Crystal & Space group & System & Theory & Remark & Result \\
\hline
B2MoNb & No. 26 & - & DFT (PBEsol) & - & bulk modulus 302 GPa \\
Mn2O24P6SnV3 & No. 1 & - & r2SCAN+U & - & shear modulus 57.5 GPa; modulus of elasticity in tension 152 GPa; Poisson ratio 0.32; density 3.53 g/cm3; bulk modulus 142 GPa; universal anisotropy index A^U 0.11 \\
Ag4Ge2HgS7 & No. 9 & - & HSE06 + spin-orbit coupling & - & Seebeck coefficient at zero doping and T = 900 K -808 μV/K \\
C16H20CaO12P2 & No. 2 & - & r2SCAN+rVV10 & - & ΔHf -0.81 eV atom⁻¹ \\
Eu2Ga9Ir3 & No. 63 & - & DFT (r2SCAN) & - & density of states at the Fermi level with spin-orbit coupling 0.54 per eV per atom \\
Sc3Mg2Al & P-3m1 & - & DFT (r2SCAN) & - & Drude plasma energy ħΩ_p 3.69 eV; √⟨v_F²⟩ 3.64 ×10⁵ m/s; ρ0 × λ 14.1 ×10⁻¹⁶ Ω m² \\
calcium zirconium trioxide (CaZrO3) & No. 148 & (10-14) face & DFT (r2SCAN) & - & specific surface energy 1.08 J m-2 \\
Cl4Tl2V & No. 139 & - & r2SCAN+U+rVV10 & - & nearest-neighbour V–Cl distance 2.45 Å; nearest-neighbour Tl–Cl distance 3.12 Å \\
AgNiTe & No. 129 & - & DFT (r2SCAN) & - & 300 K lattice-scattering resistivity in the basal plane 44.20 μΩ-cm; phonon-limited resistivity along the c axis at room temperature 56.56 μΩ-cm; electron-phonon interaction constant lambda 0.605; electronic mean free path at room temperature 3.213 nm \\
Ti6ZnBi & P-6m2 & neutral Ti vacancy (site 2 of 2), 24-atom cell & HISS & - & density of electronic states g(E) within roughly 0.4 eV on either side of the Fermi level 0.651 states/eV per atom \\
Ca2PaRb3Te6 & No. 12 & - & r2SCAN+rVV10 & - & average Bader charge of Rb 0.78 e; average Bader charge of Ca 1.48 e; average Bader charge of Pa 1.97 e; average Bader charge of Te -1.21 e \\
CuNiPdSe4 & No. 74 & - & r2SCAN + spin-orbit coupling & - & spin contribution to the magnetization 0.08 T \\
Co15Cr2Y2 & No. 166 & - & DFT (r2SCAN) & - & n(Y 4d) per atom summed over filled states 2.4; yttrium 4d band centre (filled states only, Fermi level at zero) -2.78 eV; n(Cr 3d) per atom summed over filled states 5.3; chromium 3d band centre (filled states only, Fermi level at zero) -2.34 eV; n(Co 3d) per atom summed over filled states 7.7; cobalt 3d band centre (filled states only, Fermi level at zero) -2.84 eV \\
Ge4La2Pd4Sr & No. 71 & - & DFT (r2SCAN) & - & interband ε2 at 0.5 eV 64; interband ε2 at 0.75 eV 49; interband ε2 at 1 eV 30; interband ε2 at 1.25 eV 21; interband ε2 at 1.5 eV 12; interband ε2 at 2 eV 9.4 \\
Mg3P2 & Ia-3 & Sc on Mg's site & r2SCAN with HSE06 band edges & further charges may be stable & donor level (+1/0) above Ev 2.05 eV; donor level (+1/0) below Ec 0.19 eV \\
alpha-trisilicon tetranitride & No. 159 & Sr_Si defect, 6c site (0.08, 0.51, 0) & hybrid DFT (HSE06) & - & donor level (+1/0) above Ev 0.55 eV; donor level (+1/0) below Ec 5.58 eV; acceptor level (0/−1) above Ev 2.75 eV; acceptor level (0/−1) below Ec 3.38 eV; double acceptor level (−1/−2) above Ev 2.81 eV; double acceptor level (−1/−2) below Ec 3.32 eV \\
As2LaO2YZn2 & No. 99 & hole carriers & r2SCAN + spin-orbit coupling & The undoped crystal's own electrons and holes change the coefficient by 10 μV/K or more up to 10¹⁸ per cm³ at 900 K, and the second set's often at heavier doping and lower temperature too. Those values hang on the gap, and on giving electrons and holes the same relaxation time. r2SCAN usually makes a gap too narrow. HSE06 gives these bands a gap of 1.49 eV & peak τ-scaled power factor σS²/τ at room temperature 14 ×10¹⁰ W/(m K² s); peak τ-scaled power factor σS²/τ at 600 K 38 ×10¹⁰ W/(m K² s); peak τ-scaled power factor σS²/τ at 900 K 62 ×10¹⁰ W/(m K² s) \\
NiPd2Se4 & No. 74 & neutral V_Ni defect, pure-element reservoirs, 28-atom supercell & DFT (PBEsol) & - & energy of formation 1.84 eV \\
Al0.9Ba0.1O1.45–GaN interface & - & - & DFT (r2SCAN) & a learned potential made the glass & gate dielectric density 3.07 g/cm3; insulator ε∞ 2.59 \\
cadmium germanium nitride (CdGeN2) & No. 33 & - & derived from HSE06 and from an estimate of the branch point (r2SCAN) & - & EBP − E_CBM (shifted) -0.02 eV \\
AgLuPd2 & No. 123 & at the lattice parameters of ScPd2Ag & hybrid DFT (HSE06) & - & lowest optical-branch frequency at the BZ center (negative for an imaginary mode) 116.2 cm-1 \\
barium hydride nitride (Ba2NH) & No. 166 & - & r2SCAN shifted to the HSE06 gap & - & long-wavelength index of refraction 2.37; high-frequency dielectric constant 5.62; 589 nm refractive index 2.69; birefringence Δn at long wavelengths 0.008; optical anisotropy Δn (589 nm) 0.003; direct absorption edge (α = 1 μm⁻¹) 2.26 eV \\
Co6La12Si & No. 204 & - & DFT (r2SCAN) & - & μ0M 0.015 T; spin polarization P at the Fermi energy -3 % \\
KLaO3Pd & No. 12 & - & DFT (r2SCAN) & - & nearest-neighbour Pd–O distance 2.01 Å; nearest-neighbour La–O distance 2.39 Å; nearest-neighbour K–O distance 2.71 Å \\